DFT results

| Crystal | Space group | System | Theory | Remark | Result |
|---|---|---|---|---|---|
| CuTa2O6 | P-1, triclinic | at 300 K | r2SCAN | - | lattice thermal conductivity along the a axis 12 W/(m·K); b-axis lattice thermal conductivity 11 W/(m·K); κL along c 9.6 W/(m·K) |
| BaBiTaO6 | P-31c, trigonal | - | r2SCAN | - | mh (∥ ab) 12 m_e; hole effective mass along the c axis 7.4 m_e |
| amorphous Si57Sc23Y20 oxynitride with 29% N | - | - | r2SCAN | a learned potential made the glass | formation energy -2.689 eV per atom |
| In4Te3 | Pnnm, orthorhombic | (100) surface, terminated by In over In and InTe3 | r²SCAN+rVV10 | - | specific surface energy 0.51 J m-2 |
| Ba4CaSe5 | R-3m, rhombohedral | at 600 K | r²SCAN+rVV10 | - | median MFP of heat-carrying phonons 11 nm; median vg of heat-carrying phonons 1.7 km s⁻¹; median phonon lifetime (heat-carrying modes) 6.4 ps |
| Bi2As2O5S | P-1, triclinic | - | r²SCAN+D4 | - | bulk elastic modulus 39 GPa |
| CaAu2F12 | P-4m2, tetragonal | - | r²SCAN+rVV10 | - | theoretical energy band gap of an isolated layer 2.40 eV; theoretical monolayer bandgap with SOC 2.33 eV |
| C12H16Cl4N2O6Pd | P-1, triclinic | - | r²SCAN+rVV10 | - | electron DOS mass mde 3.0 m_e; effective conduction band density of states (300 K) 1.3e+20 cm^-3; energy difference between the first and second conduction bands 0.19 eV; density of states effective mass of holes 23 m_e; VB effective density of states at 300 K 2.7e+21 cm^-3; energy separation between the two highest valence bands 0.04 eV |
| Ti4GaP | P4/mcc, tetragonal | - | r2SCAN | metallic, and in good metals electrons carry most of the heat | K/μ 1.44; vl 7.24 km s⁻¹; shear sound velocity 4.34 km s⁻¹; average sound velocity 4.81 km s⁻¹; Debye characteristic temperature 575 K; minimum lattice thermal conductivity 1.4 W/(m·K) |
| TaTi2Ru | P4/mmm, tetragonal | on the lattice of ZrTi2Ru | r2SCAN | - | average nearest-neighbor distance ⟨dNN⟩ 2.760 Å; mean distance between the tantalum site and the 12 closest atoms 3.011 Å |
| LaInSe2 | Amm2, orthorhombic | - | r²SCAN+SOC | The undoped crystal's own electrons and holes change the coefficient by 10 μV/K or more up to 10¹⁸ per cm³ at 300 K, up to 10¹⁹ at 600 K and up to 10²⁰ at 900 K, and the second set's often at heavier doping and lower temperature too. Those values hang on the gap, and on giving electrons and holes the same relaxation time. r2SCAN usually makes a gap too narrow. HSE06 gives these bands a gap of 0.32 eV | undoped electrical conductivity over relaxation time along the a axis at 300 K 0.074 ×10¹⁸ per Ω m s; undoped electrical conductivity over relaxation time along the a axis at 600 K 1.2 ×10¹⁸ per Ω m s; undoped electrical conductivity over relaxation time along the a axis at 900 K 4.0 ×10¹⁸ per Ω m s; b-axis electrical conductivity per relaxation time σ/τ of the undoped material at 300 K 0.060 ×10¹⁸ per Ω m s; b-axis electrical conductivity per relaxation time σ/τ of the undoped material at 600 K 1.1 ×10¹⁸ per Ω m s; b-axis electrical conductivity per relaxation time σ/τ of the undoped material at 900 K 3.6 ×10¹⁸ per Ω m s |
| ZnZrO3 | I4/mcm, tetragonal | - | rigid-ion Morse (force field) | - | mean atomic volume 12.9 A^3/atom |